Calculated properties

Calculations on AlGaI4 (space group Pnna) with r2SCAN yield a net moment of 0.00 μB/atom.

Calculations on NiFe2Se4 (space group C2/m) (-1.5% biaxial strain in the (001) plane) with LDA yield a net moment of 0.47 μB/atom.

With r2SCAN+U, we obtain for F3FeNa2O4S (space group P21/m) a net moment of 0.00 μB/atom.

With r2SCAN+D3, we obtain for HoIr (space group Pm-3m) (remark: in its own antiferromagnetic order; 4f moments left out) a net moment of 0.00 μB/atom.

With r2SCAN, we obtain for VS2 (space group Pa-3) (on the lattice of MnS2) a net moment of 1.00 μB/atom.

With r2SCAN, we obtain for NbSn2 (space group P6222) a net moment of 0.00 μB/atom.

Calculations on Cu2MgSiTe4 (space group I-42m) with HSE06 yield a net moment of 0.00 μB/atom.

With r2SCAN, we obtain for As2S8Sc7SrY2 (space group C2/m) a net moment of 0.00 μB/atom.

With r2SCAN, we obtain for MnNa2SSe2 (space group C2/m) a net moment of 0.00 μB/atom.

Calculations on F2Fe2OPb2S2 (space group I4/mmm) with PBEsol+SOC yield a net moment of 0.86 μB/atom.

Calculations on Ag3GaSe4Sr (space group Pca21) with r2SCAN yield a net moment of 0.00 μB/atom.

With TM, we obtain for CFe2RuZn (space group P4/mmm) (under 10 GPa) a net moment of 0.78 μB/atom.